formula  space group  system  functional  remark  result
Sc2MgNi3  P4/mmm  -  r2SCAN  -  L* value 70; a* 6; CIELAB yellow-blue coordinate b* 2; chroma (C*$_{ab}$) 6
Ca2Y2Pt3  R-3m  -  r2SCAN  -  average interband ε₂ between 800 and 2500 nm 33
MgPtIrO$_{6}$  P-31c, trigonal  -  r2SCAN  -  mean atoms-in-molecules (AIM) charge on Mg 1.78 e; mean atoms-in-molecules (AIM) charge on Pt 1.70 e; mean atoms-in-molecules (AIM) charge on Ir 2.22 e; mean atoms-in-molecules (AIM) charge on O -0.95 e
orthorhombic PrRu2Al10  #63  -  r2SCAN  -  unscreened Drude plasma frequency ħω_p 2.23 eV; smallest eigenvalue of the unscreened plasma frequency tensor 2.07 eV; position of the lowest plasmon resonance 16.80 eV; solar-weighted absorptance of an optically thick sample 43 %; light transmittance τ$_{v}$ of a 10 nm layer 14 %; hyperbolic window width 0.00 eV
SrZnTeO5  C2/c  -  r2SCAN  -  closest Te–O contact distance 1.91 Å; closest Zn–O contact distance 1.93 Å; closest Sr–O contact distance 2.52 Å
ScFeRuP2  I-4m2  -  r2SCAN  -  reflectance trough wavelength 490 nm; reflectance R(λ$_{dip}$) 40 %
Si2Ge3  R-3m  -  HSE06  doubtful: it includes the strain energy of another functional's geometry  formation energy from the elements 0.01 eV atom⁻¹
CsZnCrTe$_{3}$  P2$_{1}$/m, monoclinic  -  r2SCAN+rVV10  -  main component V$_{zz}$ of the EFG tensor at Cs -5.25 ×10²¹ V/m²; asymmetry parameter of the electric field gradient at Cs 0.80; absolute value of eQV_zz/h at the cesium nucleus 0.436 MHz; highest NQR transition frequency for Cs 0.087 MHz; main component V$_{zz}$ of the EFG tensor at Zn -2.45 ×10²¹ V/m²; asymmetry parameter of the electric field gradient at Zn 0.07
ScNbCoRu  F-43m  -  r2SCAN  -  electron occupation of the 4d subshell per ruthenium atom 7.4; occupied Ru 4d band centre relative to E$_{F}$ -2.81 eV
CdSnAsP  Cc  holes  r2SCAN + spin-orbit coupling  The undoped crystal's own electrons and holes change the coefficient by 10 μV/K or more up to 10¹⁸ per cm³ at 600 K and up to 10¹⁹ at 900 K, and the second set's often at heavier doping and lower temperature too. Those values, of which some even have their sign reversed, hang on the gap, and on giving electrons and holes the same relaxation time. r2SCAN usually makes a gap too narrow. HSE06 gives these bands a gap of 0.74 eV  thermoelectric power (TEP) at 600 K with doping of 1e+18 per cubic centimetre 441 uV/K; thermoelectric power (TEP) at 600 K with doping of 1e+19 per cubic centimetre 368 uV/K; thermoelectric power (TEP) at 600 K with doping of 1e+20 per cubic centimetre 203 uV/K; thermoelectric power (TEP) at 600 K with doping of 1e+21 per cubic centimetre 85 uV/K
Ca2Cu2Al3  C2/m  -  r2SCAN  -  formation energy from the elements -0.32 eV atom⁻¹
Sc$_{3}$RuZn$_{8}$  R3m, rhombohedral  -  r2SCAN  -  hyperbolic window width 0.00 eV; average interband ε₂ between 800 and 2500 nm 43
CoNiRhIr  R3m, rhombohedral  -  r2SCAN  -  net magnetization 0.00 μB per atom
La3Cu2Au3  Cmcm  -  r2SCAN  -  main component V$_{zz}$ of the EFG tensor at Cu 5.86 ×10²¹ V/m²; asymmetry parameter of the electric field gradient at Cu 0.09; absolute value of eQV_zz/h at the copper nucleus 31.2 MHz; highest NQR transition frequency for Cu 15.6 MHz
orthorhombic CdP$_{2}$  -  -  r2SCANh  -  formation energy from the elements -0.22 eV atom⁻¹
Sr$_{2}$Pd$_{3}$PtSn$_{4}$  P-4m2, tetragonal  -  r2SCAN  -  plasma frequency 4.92 eV; rms band velocity at the Fermi level 7.02 ×10⁵ m/s; ρ$_{0λ}$ product 14.5 ×10⁻¹⁶ Ω m²; min. plasma freq. 3.10 eV; highest plasma frequency ω$_{p}$ in any direction 5.62 eV; ρ × λ (best axis) 11.0 ×10⁻¹⁶ Ω m²
Sr$_{2}$YCu$_{2}$AlO$_{7}$  Ima2, orthorhombic  -  r2SCAN+U  -  formation energy from the elements -2.66 eV atom⁻¹
Ba$_{2}$Ru$_{2}$ZnSb$_{4}$  P4/nmm, tetragonal  -  r2SCAN  -  formation energy from the elements -0.60 eV atom⁻¹
MnAuTe$_{4}$  P2/m, monoclinic  -  r2SCAN+rVV10  -  Mn spin moment magnitude (with SOC) 4.08 μB; net spin magnetisation including spin-orbit coupling 4.02 μB per formula unit
ScHf$_{2}$Ir$_{3}$  P4/mmm, tetragonal  -  r2SCAN  -  unscreened Drude plasma frequency ħω_p 5.03 eV; smallest eigenvalue of the unscreened plasma frequency tensor 3.62 eV; position of the lowest plasmon resonance 13.84 eV; plasmonic quality factor −ε$_{1}$/ε$_{2}$ at 633 nm 0.03; solar-weighted absorptance of an optically thick sample 42 %; light transmittance τ$_{v}$ of a 10 nm layer 27 %
RhIrPd  Pmmn, orthorhombic  -  r2SCAN  -  DOS at the Fermi level 1.42 per eV per atom
HfZrO$_{4}$  Pc, monoclinic  Y–Mg complex (YZr–MgHf), ordered alloy  HSE06  the host may rearrange around Mg_Hf–Y_Zr(0); the host may rearrange around Mg_Hf(0)  binding energy E$_{b}$ (> 0 is attractive) for neutral defects 0.94 eV
ICl$_{3}$  P2$_{1}$/c, monoclinic  S-on-Cl substitution (SCl), on the 4e position, fractional coordinates 0.29, 0.08, 0.32  r2SCAN+rVV10 with HSE06 band edges  -  (0/−) defect level above the top of the valence band 1.65 eV; (0/−) defect level below the bottom of the conduction band 1.24 eV
Mg$_{12}$Cd$_{5}$Zn$_{12}$GeSe$_{30}$  Cm, monoclinic  -  HSEsol  -  net magnetization 0.00 μB per atom